| crystal | symmetry | method | result |
|---|---|---|---|
| YIr3P2 | C2/m, #12 | r2SCAN meta-GGA | mean Bader basin volume (Y) 13.7 Å³; mean Bader basin volume (Ir) 17.8 Å³; mean Bader basin volume (P) 13.5 Å³ |
| SrMg3Al8 | P3m1 | r2SCAN meta-GGA | mean Bader basin volume (Sr) 18.3 Å³; mean Bader basin volume (Mg) 7.7 Å³; mean Bader basin volume (Al) 24.5 Å³ |
| Ta6Al7 | R-3m | r2SCAN meta-GGA | mean Bader basin volume (Ta) 18.5 Å³; mean Bader basin volume (Al) 14.0 Å³ |
| LaMgAg2In2 | P-3m1, #164 | r2SCAN meta-GGA | mean Bader basin volume (La) 25.6 Å³; mean Bader basin volume (Mg) 7.1 Å³; mean Bader basin volume (Ag) 27.1 Å³; mean Bader basin volume (In) 28.2 Å³ |
| Hf3CrPt12 | P4/mmm, #123 | r2SCAN meta-GGA | mean Bader basin volume (Hf) 11.3 Å³; mean Bader basin volume (Cr) 10.0 Å³; mean Bader basin volume (Pt) 17.4 Å³ |
| AgMoAsO6 | P-31c, #163 | r2SCAN meta-GGA | mean Bader basin volume (Ag) 17.9 Å³; mean Bader basin volume (Mo) 8.8 Å³; mean Bader basin volume (As) 6.0 Å³; mean Bader basin volume (O) 13.1 Å³ |
| CaAl | Cmcm, #63 | r2SCAN meta-GGA | mean Bader basin volume (Ca) 16.5 Å³; mean Bader basin volume (Al) 38.4 Å³ |
| Mg2Ir2Zn | P4/mbm | r2SCAN meta-GGA | mean Bader basin volume (Mg) 5.8 Å³; mean Bader basin volume (Ir) 27.9 Å³; mean Bader basin volume (Zn) 15.2 Å³ |
| Y5Mg5Fe4Al12Si6 | P4/mmm, #123 | r2SCAN meta-GGA | mean Bader basin volume (Y) 16.4 Å³; mean Bader basin volume (Mg) 6.9 Å³; mean Bader basin volume (Fe) 20.9 Å³; mean Bader basin volume (Al) 18.5 Å³; mean Bader basin volume (Si) 23.3 Å³ |
| Sc4IrZn3 | P4/mmm, #123 | r2SCAN meta-GGA | mean Bader basin volume (Sc) 11.4 Å³; mean Bader basin volume (Ir) 30.1 Å³; mean Bader basin volume (Zn) 22.4 Å³ |
| ScCoB4 | Pbam, #55 | r2SCAN meta-GGA | mean Bader basin volume (Sc) 9.1 Å³; mean Bader basin volume (Co) 9.4 Å³; mean Bader basin volume (B) 8.2 Å³ |
| CaRh2Zn3 | P6/mmm, #191 | r2SCAN meta-GGA | mean Bader basin volume (Ca) 13.7 Å³; mean Bader basin volume (Rh) 21.0 Å³; mean Bader basin volume (Zn) 15.2 Å³ |
| CsGdMo2O8 | P2/c | r2SCAN meta-GGA | mean Bader basin volume (Cs) 37.0 Å³; mean Bader basin volume (Gd) 13.9 Å³; mean Bader basin volume (Mo) 10.1 Å³; mean Bader basin volume (O) 15.8 Å³ |
| CsRaVSe4 | P2_1/m, #11 | r2SCAN+rVV10 | mean Bader basin volume (Cs) 38.4 Å³; mean Bader basin volume (Ra) 31.1 Å³; mean Bader basin volume (V) 10.7 Å³; mean Bader basin volume (Se) 38.6 Å³ |
| Ba2Ag5Ga4 | Fmmm, #69 | r2SCAN meta-GGA | mean Bader basin volume (Ba) 27.9 Å³; mean Bader basin volume (Ag) 23.5 Å³; mean Bader basin volume (Ga) 20.5 Å³ |
| Ba2As3O6Br | P2_1/m, #11 | r2SCAN meta-GGA | mean Bader basin volume (Ba) 25.9 Å³; mean Bader basin volume (As) 19.4 Å³; mean Bader basin volume (O) 15.7 Å³; mean Bader basin volume (Br) 40.5 Å³ |
| Ra2CuMn(P2O7)2 | P1, #1 | r2SCAN+U | mean Bader basin volume (Ra) 27.2 Å³; mean Bader basin volume (Cu) 10.6 Å³; mean Bader basin volume (Mn) 11.3 Å³; mean Bader basin volume (P) 2.8 Å³; mean Bader basin volume (O) 15.4 Å³ |
| Y2TiSi2 | P4/mbm, #127 | r2SCAN meta-GGA | mean Bader basin volume (Y) 16.4 Å³; mean Bader basin volume (Ti) 19.1 Å³; mean Bader basin volume (Si) 27.2 Å³ |
| Pd2ZnAl | P4/mmm, #123 | r2SCAN meta-GGA | mean Bader basin volume (Pd) 19.3 Å³; mean Bader basin volume (Zn) 11.6 Å³; mean Bader basin volume (Al) 6.1 Å³ |
| Mg4Ni2Ga3 | C2/m, #12 | r2SCAN meta-GGA | mean Bader basin volume (Mg) 6.8 Å³; mean Bader basin volume (Ni) 22.9 Å³; mean Bader basin volume (Ga) 25.3 Å³ |
| VCoRuIr | Pmmm, #47 | r2SCAN meta-GGA | mean Bader basin volume (V) 8.7 Å³; mean Bader basin volume (Co) 10.6 Å³; mean Bader basin volume (Ru) 14.7 Å³; mean Bader basin volume (Ir) 17.1 Å³ |
| KCuHfSe2S | Cmcm, #63 | r2SCAN meta-GGA | mean Bader basin volume (K) 20.5 Å³; mean Bader basin volume (Cu) 13.1 Å³; mean Bader basin volume (Hf) 12.9 Å³; mean Bader basin volume (Se) 32.6 Å³; mean Bader basin volume (S) 25.3 Å³ |
| WPd12Zn3 | P4/mmm, #123 | r2SCAN meta-GGA | mean Bader basin volume (W) 13.5 Å³; mean Bader basin volume (Pd) 15.5 Å³; mean Bader basin volume (Zn) 11.4 Å³ |
| BiFe2GaO6 | C2/c | r2SCAN+U | mean Bader basin volume (Bi) 19.2 Å³; mean Bader basin volume (Fe) 8.8 Å³; mean Bader basin volume (Ga) 9.8 Å³; mean Bader basin volume (O) 15.2 Å³ |